Calculations on PtSi<sub>2</sub> [Fm-3m] with PET-OMat-S (machine-learned potential) yield a unit-cell volume (Z = 4) of 198.6 Å³ and a volume per atom of 16.55 Å³. Calculations on SrAu<sub>3</sub>Sb<sub>2</sub> [P-1] with r2SCAN+rVV10 yield a unit-cell volume (12 atoms) of 289.0 Å³. Calculations on SiO2 [C2/m] with r²SCAN yield a unit-cell volume of 347.5 Å³ and a number of formula units Z of 8. Calculations on EuNiAl9 [P63/mmc] with r²SCAN yield a unit-cell volume (Z = 2) of 387.6 Å³.